Sr(BF<sub>4</sub>)<sub>2</sub> in P-4n2, #118 by r2SCAN => D<sub>calc</sub> 2.56 g/cm³, decomposition energy (negative if stable) 37 meV/atom, cohesive energy 5.37 eV atom⁻¹
CsNa<sub>2</sub>YBi<sub>2</sub> in P-4, #81 by r2SCAN => D<sub>calc</sub> 4.81 g/cm³, decomposition energy (negative if stable) 31 meV/atom, cohesive energy 2.64 eV atom⁻¹
LuOF in R-3m, #166 by PBEsol => D<sub>calc</sub> 9.471 g/cm³, mean distance to the closest neighbouring atom 2.266 angstrom, unit-cell edge length a 3.709 angstrom, c-axis lattice parameter 18.54 angstrom, mean distance d<sub>avg</sub> of the 8 nearest atoms from the Lu site 2.296 angstrom; vs observed: a = 3.718, c = 18.52 Å (rhombohedral, hexagonal axes)
amorphous Si<sub>0.61</sub>Y<sub>0.39</sub>O<sub>x</sub> by r2SCAN+rVV10 (remark: a learned potential made the glass) => material density 3.539 g/cm³, Young's modulus (Y) 78.3 GPa, mean cationic coordination number ⟨CN⟩ 4.94, average nearest-neighbor bond length 1.968 angstrom, formation energy per atom -3.31 eV atom⁻¹
Sc<sub>2</sub>Tc<sub>3</sub>Si<sub>4</sub> in P2<sub>1</sub>/c, #14 by r2SCAN => D<sub>calc</sub> 6.14 g/cm³, decomposition energy (negative if stable) -112 meV/atom, cohesive energy 5.87 eV atom⁻¹, density of states at the Fermi level 0.50 per eV per atom
NbFeGe in P4/nmm, #129 by r2SCAN => D<sub>calc</sub> 8.23 g/cm³, decomposition energy (negative if stable) -37 meV/atom, cohesive energy 5.36 eV atom⁻¹, density of states at the Fermi level 0.40 per eV per atom
CaNpO4 in C2/m by r2SCAN+rVV10 => D<sub>calc</sub> 7.51 g/cm³, decomposition energy (negative if stable) -69 meV/atom, cohesive energy 6.36 eV atom⁻¹
La<sub>2</sub>FeRhTe<sub>6</sub> in P-1, #2 by r2SCAN+rVV10 => D<sub>calc</sub> 7.02 g/cm³, decomposition energy (negative if stable) 94 meV/atom, cohesive energy 4.46 eV atom⁻¹, density of states at the Fermi level 0.23 per eV per atom
CuSi<sub>2</sub>O<sub>5</sub> in Pnnm, #58 by r2SCAN => D<sub>calc</sub> 3.06 g/cm³, decomposition energy (negative if stable) 49 meV/atom, cohesive energy 5.84 eV atom⁻¹
ε-Ti2N in P42/mnm by r2SCAN => D<sub>calc</sub> 4.92 g/cm³, decomposition energy (negative if stable) -53 meV/atom, density of states at the Fermi level 0.46 per eV per atom; vs observed: density 4.913 g/cm³ (X-ray density)
CsSc4S6 in P21/m by r2SCAN => D<sub>calc</sub> 3.05 g/cm³, cohesive energy 5.28 eV atom⁻¹, density of states at the Fermi level 0.289 per eV per atom
amorphous Si21Sb17Te62 by r2SCAN+rVV10 (remark: a learned potential made the glass) => material density 4.916 g/cm³, Young's modulus (Y) 16.703 GPa, mean coordination number 2.617, average nearest-neighbor bond length 2.659 angstrom, formation energy per atom 0.015 eV atom⁻¹